Crystal; Space group; Case; Method; Remark; Barrier to splitting gaseous H2O in r2SCAN [eV]
TaCo2B4; Immm; (112) surface; r2SCAN meta-GGA; on (112), with the saddle 0.24 eV below the gas; 0.00